DFT results

compound  space group  theory  result
SrAgGa  No. 12  r2SCAN  E_hull 43 meV atom⁻¹; E_coh 2.90 eV atom⁻¹; N(EF) 0.38 per eV per atom; bare Sommerfeld coefficient 2.73 mJ/(mol K²); density 5.93 g/cm³
PdAg6Au12  R-3  r2SCAN  E_hull 16 meV atom⁻¹; E_coh 3.35 eV atom⁻¹; N(EF) 0.28 per eV per atom; bare Sommerfeld coefficient 12.7 mJ/(mol K²); density 15.76 g/cm³; ΔEf with SOC -0.060 eV atom⁻¹
Ca2Ni2Cu  No. 71  r2SCAN  E_hull 12 meV atom⁻¹; E_coh 3.58 eV atom⁻¹; N(EF) 0.45 per eV per atom; bare Sommerfeld coefficient 5.35 mJ/(mol K²); density 4.76 g/cm³
Cr2FeN  Cmcm  r2SCAN  E_hull 277 meV atom⁻¹; E_coh 4.26 eV atom⁻¹; N(EF) 0.42 per eV per atom; bare Sommerfeld coefficient 3.96 mJ/(mol K²); density 6.68 g/cm³
YSc2Cu4Ge2Si2  No. 71  r2SCAN  E_hull 1 meV atom⁻¹; E_coh 4.75 eV atom⁻¹; N(EF) 0.19 per eV per atom; bare Sommerfeld coefficient 4.8 mJ/(mol K²); density 6.05 g/cm³
Ru2InP  No. 59  r2SCAN  E_hull 0.0 meV atom⁻¹; E_coh 5.04 eV atom⁻¹; N(EF) 0.47 per eV per atom; bare Sommerfeld coefficient 4.44 mJ/(mol K²); density 9.07 g/cm³
SmCoSi3  No. 107  r2SCAN  E_hull 0.0 meV atom⁻¹; N(EF) 0.32 per eV per atom; bare Sommerfeld coefficient 3.80 mJ/(mol K²); density 6.14 g/cm³
LaMg3Co  No. 11  r2SCAN  E_hull 139 meV atom⁻¹; E_coh 2.74 eV atom⁻¹; N(EF) 0.49 per eV per atom; bare Sommerfeld coefficient 5.80 mJ/(mol K²); density 4.01 g/cm³
ScPt5Al2  No. 139  r2SCAN  E_hull 0.0 meV atom⁻¹; E_coh 6.10 eV atom⁻¹; N(EF) 0.18 per eV per atom; bare Sommerfeld coefficient 3.28 mJ/(mol K²); density 14.81 g/cm³; ΔEf with SOC -1.106 eV atom⁻¹
Y4Ni4In  No. 12  r2SCAN  E_hull 50 meV atom⁻¹; E_coh 4.58 eV atom⁻¹; N(EF) 0.74 per eV per atom; bare Sommerfeld coefficient 15.75 mJ/(mol K²); density 6.47 g/cm³
Mn5PdPt4  Pmmm  r2SCAN  E_hull 1 meV atom⁻¹; E_coh 5.02 eV atom⁻¹; N(EF) 0.09 per eV per atom; bare Sommerfeld coefficient 2.1 mJ/(mol K²); density 13.13 g/cm³; ΔEf with SOC -0.703 eV atom⁻¹
ScTiAu6  Pmm2  r2SCAN  E_hull 27 meV atom⁻¹; E_coh 4.18 eV atom⁻¹; N(EF) 0.34 per eV per atom; bare Sommerfeld coefficient 6.40 mJ/(mol K²); density 15.19 g/cm³; ΔEf with SOC -0.544 eV atom⁻¹
MgPtGa2  No. 63  r2SCAN  E_hull 0.0 meV atom⁻¹; E_coh 3.91 eV atom⁻¹; N(EF) 0.32 per eV per atom; bare Sommerfeld coefficient 3.00 mJ/(mol K²); density 8.75 g/cm³; ΔEf with SOC -0.629 eV atom⁻¹
SrIn3Al  No. 107  r2SCAN  E_hull 24 meV atom⁻¹; E_coh 2.88 eV atom⁻¹; N(EF) 0.19 per eV per atom; bare Sommerfeld coefficient 2.20 mJ/(mol K²); density 5.61 g/cm³
La4RuCu  No. 15  r2SCAN  E_hull 82 meV atom⁻¹; E_coh 4.48 eV atom⁻¹; N(EF) 1.05 per eV per atom; bare Sommerfeld coefficient 14.76 mJ/(mol K²); density 6.53 g/cm³
Hg2GePo4  I-4  r2SCAN+rVV10  E_hull 25 meV atom⁻¹; E_coh 2.20 eV atom⁻¹; N(EF) 0.007 per eV per atom; bare Sommerfeld coefficient 0.119 mJ/(mol K²); density 8.84 g/cm³; ΔEf with SOC 0.022 eV atom⁻¹
Zr4MoIr3  No. 139  r2SCAN  E_hull 9 meV atom⁻¹; E_coh 6.99 eV atom⁻¹; N(EF) 0.40 per eV per atom; bare Sommerfeld coefficient 7.60 mJ/(mol K²); density 12.06 g/cm³; ΔEf with SOC -0.761 eV atom⁻¹
Mg4ZrAg5  No. 123  r2SCAN  E_hull 22 meV atom⁻¹; E_coh 2.86 eV atom⁻¹; N(EF) 0.37 per eV per atom; bare Sommerfeld coefficient 8.7 mJ/(mol K²); density 6.56 g/cm³
Y3Te4  No. 55  r2SCAN+rVV10  E_hull 25 meV atom⁻¹; E_coh 4.95 eV atom⁻¹; N(EF) 0.26 per eV per atom; bare Sommerfeld coefficient 4.34 mJ/(mol K²); density 5.51 g/cm³; ΔEf with SOC -1.647 eV atom⁻¹
V12MoAu3  No. 47  r2SCAN  E_hull 22 meV atom⁻¹; E_coh 4.59 eV atom⁻¹; N(EF) 1.09 per eV per atom; bare Sommerfeld coefficient 41.0 mJ/(mol K²); density 9.44 g/cm³; ΔEf with SOC -0.120 eV atom⁻¹
Ti5GaAs2  No. 140  r2SCAN  E_hull 0.0 meV atom⁻¹; E_coh 4.85 eV atom⁻¹; N(EF) 0.53 per eV per atom; bare Sommerfeld coefficient 9.92 mJ/(mol K²); density 6.07 g/cm³
Sc4FeZn3  No. 123  r2SCAN  E_hull 51 meV atom⁻¹; E_coh 3.44 eV atom⁻¹; N(EF) 0.87 per eV per atom; bare Sommerfeld coefficient 16.32 mJ/(mol K²); density 4.97 g/cm³
Sc2Mg2Ru  No. 139  r2SCAN  E_hull 0.0 meV atom⁻¹; E_coh 3.90 eV atom⁻¹; N(EF) 0.45 per eV per atom; bare Sommerfeld coefficient 5.25 mJ/(mol K²); density 3.86 g/cm³
BaSrMgGa  No. 216  r2SCAN  E_hull 109 meV atom⁻¹; E_coh 2.29 eV atom⁻¹; N(EF) 0.96 per eV per atom; bare Sommerfeld coefficient 9.08 mJ/(mol K²); density 3.81 g/cm³